DFT-r2SCAN predicts that SrGeWO6 [P312] has a quadrupole coupling size (O) of 2.56 MHz and a highest NQR line (O) of 0.736 MHz.
r2SCAN+U gives NiCo(PO₄)₂ [No. 11] a quadrupole coupling size (Co) of 182 MHz and a highest NQR line (Co) of 37.6 MHz.
DFT-r2SCAN gives HfVB₂ [No. 38] a quadrupole coupling size (V) of 1.61 MHz and a highest NQR line (V) of 0.330 MHz.
r2SCAN+rVV10 gives Cs2OsCl6 [Fm-3m] a quadrupole coupling size (Cl) of 34.5 MHz and a highest NQR line (Cl) of 17.4 MHz.
r2SCAN+rVV10 gives Sr₂Ca₂Sb₂O [No. 139] a quadrupole coupling size (Ca) of 4.16 MHz, a highest NQR line (Ca) of 0.891 MHz, a field gradient Vzz (Sb) of 0.35 ×10²¹ V/m², a field gradient's asymmetry (Sb) of 0.00, a quadrupole coupling size (Sb) of 4.56 MHz and a highest NQR line (Sb) of 1.37 MHz.
DFT-r2SCAN gives CaCoSi₃ [No. 65] a quadrupole coupling size (Co) of 42.3 MHz and a highest NQR line (Co) of 9.06 MHz.
r2SCAN+U+rVV10 gives CsSrVI₆ [No. 5] a quadrupole coupling size (Sr) of 16.0 MHz, a highest NQR line (Sr) of 2.61 MHz, a field gradient Vzz (V) of 6.95 ×10²¹ V/m², a field gradient's asymmetry (V) of 0.08, a quadrupole coupling size (V) of 8.74 MHz and a highest NQR line (V) of 1.87 MHz.
r2SCAN+U predicts that Cs₂BiCu₃F₁₂ [No. 166] has a quadrupole coupling size (Bi) of 88.2 MHz, a highest NQR line (Bi) of 14.7 MHz, a field gradient Vzz (Cu) of -22.4 ×10²¹ V/m², a field gradient's asymmetry (Cu) of 0.06, a quadrupole coupling size (Cu) of 119 MHz and a highest NQR line (Cu) of 59.7 MHz.
DFT-r2SCAN gives ScHf2Zn [I4/mmm] a quadrupole coupling size (Zn) of 5.54 MHz and a highest NQR line (Zn) of 1.66 MHz.
DFT-r2SCAN gives Hf₄NiCu [No. 123] a quadrupole coupling size (Cu) of 22.0 MHz and a highest NQR line (Cu) of 11.0 MHz.
DFT-r2SCAN gives CaYON [No. 123] a quadrupole coupling size (N) of 0.279 MHz and a highest NQR line (N) of 0.210 MHz.
DFT-r2SCAN gives Ag₅VS₄Br₂ [No. 38] a quadrupole coupling size (Br) of 101 MHz and a highest NQR line (Br) of 53.4 MHz.
DFT-r2SCAN predicts that CaMgPd₆ [No. 123] has a quadrupole coupling size (Mg) of 0.488 MHz and a highest NQR line (Mg) of 0.146 MHz.
DFT-r2SCAN gives BaPt3As [Cmcm] a quadrupole coupling size (As) of 48.6 MHz and a highest NQR line (As) of 26.8 MHz.
DFT-r2SCAN gives CdRhNpO₆ [No. 163] a quadrupole coupling size (O) of 4.90 MHz and a highest NQR line (O) of 1.32 MHz.
DFT-r2SCAN predicts that Ni₃ZnGa₂ [No. 123] has a quadrupole coupling size (Ga) of 1.67 MHz and a highest NQR line (Ga) of 0.835 MHz.
DFT-r2SCAN gives BaSr₂BiO₆ [No. 14] a quadrupole coupling size (Sr) of 47.5 MHz, a highest NQR line (Sr) of 7.32 MHz, a field gradient Vzz (Bi) of -15.4 ×10²¹ V/m², a field gradient's asymmetry (Bi) of 0.96, a quadrupole coupling size (Bi) of 157 MHz and a highest NQR line (Bi) of 24.1 MHz.
DFT-r2SCAN predicts that CaAu4Ge [Pmma] has a quadrupole coupling size (Ge) of 46.2 MHz and a highest NQR line (Ge) of 7.69 MHz.
r2SCAN+rVV10 predicts that NH₄VO₃ [No. 57] has a quadrupole coupling size (V) of 3.58 MHz and a highest NQR line (V) of 0.728 MHz.
r2SCAN+U gives SrLaTiO₄ [No. 39] a quadrupole coupling size (La) of 74.0 MHz, a highest NQR line (La) of 15.3 MHz, a field gradient Vzz (Ti) of -7.87 ×10²¹ V/m², a field gradient's asymmetry (Ti) of 0.09, a quadrupole coupling size (Ti) of 47.0 MHz and a highest NQR line (Ti) of 10.1 MHz.
DFT-r2SCAN gives Mo₂NiRh [No. 59] a quadrupole coupling size (Ni) of 3.58 MHz, a highest NQR line (Ni) of 1.80 MHz, a field gradient Vzz (Rh) of 2.32 ×10²¹ V/m² and a field gradient's asymmetry (Rh) of 0.00.
DFT-r2SCAN gives Ni₅PdGa₂ [No. 55] a quadrupole coupling size (Ga) of 2.81 MHz and a highest NQR line (Ga) of 1.54 MHz.
DFT-r2SCAN gives TaNb2C2 [R-3m] a quadrupole coupling size (Nb) of 13.2 MHz, a highest NQR line (Nb) of 2.20 MHz, a field gradient Vzz (C) of -0.05 ×10²¹ V/m² and a field gradient's asymmetry (C) of 0.00.
DFT-r2SCAN gives BaPdInSn₂ [No. 107] a quadrupole coupling size (Pd) of 16.5 MHz, a highest NQR line (Pd) of 4.96 MHz, a field gradient Vzz (In) of -8.56 ×10²¹ V/m², a field gradient's asymmetry (In) of 0.00, a quadrupole coupling size (In) of 160 MHz and a highest NQR line (In) of 26.6 MHz.
DFT-r2SCAN gives La₄Ga₂O [No. 139] a quadrupole coupling size (O) of 3.18 MHz and a highest NQR line (O) of 0.953 MHz.
DFT-r2SCAN gives NbPd₃ [No. 194] a quadrupole coupling size (Pd) of 117 MHz and a highest NQR line (Pd) of 35.0 MHz.
DFT-r2SCAN gives ZrZn₂In [No. 123] a quadrupole coupling size (Zn) of 15.2 MHz, a highest NQR line (Zn) of 4.54 MHz, a field gradient Vzz (In) of 15.2 ×10²¹ V/m², a field gradient's asymmetry (In) of 0.00, a quadrupole coupling size (In) of 283 MHz and a highest NQR line (In) of 47.2 MHz.
DFT-r2SCAN gives Ba₄RuRe₂O₁₂ [No. 166] a quadrupole coupling size (Re) of 104 MHz and a highest NQR line (Re) of 31.3 MHz.
DFT-r2SCAN predicts that LaNiPdSi₂ [No. 119] has a quadrupole coupling size (Ni) of 0.733 MHz, a highest NQR line (Ni) of 0.367 MHz, a field gradient Vzz (Pd) of 1.67 ×10²¹ V/m², a field gradient's asymmetry (Pd) of 0.00, a quadrupole coupling size (Pd) of 26.7 MHz and a highest NQR line (Pd) of 8.00 MHz.
DFT-r2SCAN predicts that KCoHfSe₃ [No. 11] has a quadrupole coupling size (Co) of 26.1 MHz, a highest NQR line (Co) of 5.59 MHz, a field gradient Vzz (Hf) of -4.76 ×10²¹ V/m², a field gradient's asymmetry (Hf) of 0.49, a quadrupole coupling size (Hf) of 388 MHz and a highest NQR line (Hf) of 81.1 MHz.
r2SCAN+U predicts that MgCoF₆ [No. 163] has a quadrupole coupling size (Co) of 143 MHz, a highest NQR line (Co) of 30.6 MHz, a field gradient Vzz (F) of 19.3 ×10²¹ V/m² and a field gradient's asymmetry (F) of 0.06.
DFT-r2SCAN gives Ca2Zn4AlSi3 [P-4m2] a quadrupole coupling size (Al) of 11.0 MHz and a highest NQR line (Al) of 3.31 MHz.